DFT results

monoclinic hafnium(IV) oxide, defect pair of Ca at the Hf position and Si at the Hf position by HSE06 (remark: some electrons of Ca_Hf–Si_Hf(-3) may be the host's own) => transition level above valence band (-2/-3) 5.22 eV, transition level below conduction band (-2/-3) 0.47 eV
beta-PbO (Pbcm), interstitial Pb by r²SCAN+rVV10 with HSE06 band edges (remark: further charges may be stable) => transition level above valence band (+4/+3) 0.48 eV, transition level below conduction band (+4/+3) 2.48 eV, transition level above valence band (+3/+2) 0.60 eV, transition level below conduction band (+3/+2) 2.36 eV, transition level above valence band (+2/+1) 2.06 eV, transition level below conduction band (+2/+1) 0.89 eV
monoclinic Zr5Ti7O24 (Pc), vacancy on the O sublattice, crystallographic site 2a located at 0.06, 0.34, 0.33 by DD-RSH-CAM (remark: further charges may be stable) => transition level above valence band (+2/+1) 4.19 eV, transition level below conduction band (+2/+1) 1.60 eV, transition level above valence band (+1/0) 4.37 eV, transition level below conduction band (+1/0) 1.42 eV
trigonal BaNbSbO6 (P-31c), interstitial O by HSE06 => transition level above valence band (0/-2) 3.24 eV, transition level below conduction band (0/-2) 0.96 eV
tetragonal TiSnO4 (I41md), F at the O position, site 8b, x/a = 0, y/b = 0.2, z/c = 0.24 by HSE06 (remark: further charges may be stable) => transition level above valence band (+1/0) 3.13 eV, transition level below conduction band (+1/0) 0.31 eV
Hf2Pd2AlSb (I-42d), Al vacancy by r²SCAN with HSE06 band edges => transition level above valence band (0/-1) 0.67 eV, transition level below conduction band (0/-1) 0.02 eV
LaCuHf2N4 (Cmcm), N vacancy, site 4c at 0 0.44 0.25 by HSE06 (remark: further charges may be stable) => transition level above valence band (+2/+1) 0.17 eV, transition level below conduction band (+2/+1) 0.84 eV, transition level above valence band (+1/0) 1.01 eV, transition level below conduction band (+1/0) 0.00 eV
C8H12Br2O4 (P21/c), O vacancy, site 4e at 0.12 0.07 0.11 by r²SCAN+rVV10 with HSE06 band edges (remark: Its formation energy is below zero at every Fermi level, so either the crystal takes up this defect in bulk, or a competing phase that would limit it isn't listed) => transition level above valence band (0/-1) 4.62 eV, transition level below conduction band (0/-1) 1.06 eV
cubic Cd3BeTe4 (P-43m), Li at the Be position by r²SCAN+rVV10 with HSE06 band edges => transition level above valence band (0/-1) 0.13 eV, transition level below conduction band (0/-1) 1.97 eV
monoclinic Rb2SrThS4 (P2/m), vacancy on the S sublattice, on the 2m position with fractional coordinates 0.26, 0, 0.7 by r²SCAN+rVV10 with HSE06 band edges (remark: further charges may be stable) => transition level above valence band (+2/+1) 1.85 eV, transition level below conduction band (+2/+1) 1.35 eV, transition level above valence band (+1/0) 3.11 eV, transition level below conduction band (+1/0) 0.09 eV
tetragonal lutetium orthotantalate (I41/a), W at the Ta position by HSE06 => transition level above valence band (+1/0) 3.87 eV, transition level below conduction band (+1/0) 2.14 eV, transition level above valence band (0/-1) 4.46 eV, transition level below conduction band (0/-1) 1.55 eV
Cu3TaTe4 (P-43m), Mg on Cu's site by r²SCAN+rVV10 with HSE06 band edges (remark: further charges may be stable) => transition level above valence band (+1/0) 1.21 eV, transition level below conduction band (+1/0) 0.51 eV
3C-carborundum, defect pair of B at the Si position and a vacancy on the Si sublattice by HSE06 (remark: B_Si–v_Si(0) can rearrange into a lower defect; B_Si–v_Si can rearrange into a lower defect) => transition level above valence band (0/-1) 1.12 eV, transition level below conduction band (0/-1) 1.11 eV
monoclinic Na3NdSc2Te6 (C2/m), Mg at the Nd position by HSE06 (remark: 4f levels left out) => transition level above valence band (0/-1) 0.02 eV, transition level below conduction band (0/-1) 1.49 eV
monoclinic InSbSe (Cm), Br at the Se position, crystallographic site 2a located at 0.89, 0, 0.22 by DD-RSH-CAM => transition level above valence band (+1/-1) 1.57 eV, transition level below conduction band (+1/-1) 0.20 eV
HgRh2Se4 (Fd-3m), interstitial H by r²SCAN with HSE06 band edges => transition level above valence band (+1/0) 0.94 eV, transition level below conduction band (+1/0) 0.01 eV
rhombohedral ordered Cd0.8Zn0.2Te (R3m), interstitial H atom by HSE06 => transition level above valence band (+1/-1) 1.07 eV, transition level below conduction band (+1/-1) 0.50 eV
triclinic samarium orthoborate (P-1), Eu at the Sm position, Wyckoff position 2i (0.44, 0.22, 0.81) by r²SCAN with HSE06 band edges (remark: 4f levels left out) => transition level above valence band (0/-1) 3.95 eV, transition level below conduction band (0/-1) 3.02 eV, transition level above valence band (-1/-2) 6.61 eV, transition level below conduction band (-1/-2) 0.36 eV
trigonal barium metaantimonate (P-31m), W at the Sb position by DD-RSH-CAM => transition level above valence band (+1/0) 4.40 eV
magnesium monoxide, defect pair of N at the O position and N at the O position by PBE0 => transition level above valence band (+3/+2) 1.73 eV, transition level above valence band (+2/-1) 2.69 eV, transition level above valence band (-1/-2) 3.80 eV
triclinic Ag6Mo10O33 (P-1), Cd at the Ag position, Wyckoff position 2i (0.49, 0.45, 0.76) by r²SCAN with HSE06 band edges (remark: further charges may be stable) => transition level above valence band (+1/0) 2.35 eV, transition level below conduction band (+1/0) 0.76 eV
corundum-type Mg4Ta2O9 (P-3c1), Al at the Mg position, Wyckoff 4d, x = 1/3, y = 2/3, z = 0.31 by r²SCAN with HSE06 band edges (remark: further charges may be stable) => transition level above valence band (+1/0) 4.85 eV, transition level below conduction band (+1/0) 1.10 eV
cubic ordered ZnSe0.75S0.25 (P-43m), interstitial Se by r²SCAN with HSE06 band edges => transition level above valence band (+2/+1) 0.06 eV, transition level below conduction band (+2/+1) 2.52 eV, transition level above valence band (+1/0) 0.57 eV, transition level below conduction band (+1/0) 2.01 eV
orthorhombic Ca3AsN (Pnma), vacancy on the Ca sublattice, Wyckoff 8d, x = 0.22, y = 0.02, z = 0.72 by HSE06 (remark: further charges may be stable) => transition level above valence band (-1/-2) 0.12 eV, transition level below conduction band (-1/-2) 1.58 eV
wolframite-type scandium orthoniobate, Cl at the O position, Wyckoff position 4g (0.24, 0.11, 0.59) by r²SCAN with HSE06 band edges => transition level above valence band (+1/0) 4.11 eV, transition level below conduction band (+1/0) 1.02 eV, transition level above valence band (0/-1) 4.29 eV, transition level below conduction band (0/-1) 0.84 eV
monoclinic gallium sesquioxide, defect pair of Ge at the Ga position and Hf at the Ga position by HSE06 (remark: at or just beyond a band edge in HSE06) => transition level above valence band (+2/0) 4.21 eV, transition level below conduction band (+2/0) -0.02 eV
wurtzite-stannite CZGeS, Cr at the Zn position by HSE06 => transition level above valence band (0/-1) 1.46 eV, transition level below conduction band (0/-1) 0.31 eV
orthorhombic zinc monoarsenide (Pbca), Sn at the As position by r²SCAN with HSE06 band edges => transition level above valence band (0/-1) 0.01 eV, transition level below conduction band (0/-1) 0.90 eV
orthorhombic Ba2Ge (Pnma), Ga at the Ge position by r²SCAN with HSE06 band edges => transition level above valence band (0/-1) 0.30 eV, transition level below conduction band (0/-1) 0.01 eV
elemental silicon, defect pair of Ge on a lattice site and N on a lattice site by r2SCAN => transition level above valence band (+1/0) 0.04 eV, transition level above valence band (0/-1) 0.63 eV
HgZn2Te3 (Cc), Te vacancy, site 4a at 0.14 0.09 0.39 by DD-RSH-CAM => transition level above valence band (+2/0) 0.54 eV, transition level below conduction band (+2/0) 1.24 eV, transition level above valence band (0/-2) 1.21 eV, transition level below conduction band (0/-2) 0.58 eV
gallium mononitride, defect pair of Mg at the Ga position and P at the N position by r2SCAN (remark: Mg_Ga–P_N(+5) may not be converged; Mg_Ga–P_N can rearrange into a lower defect) => transition level above valence band (+5/0) 0.01 eV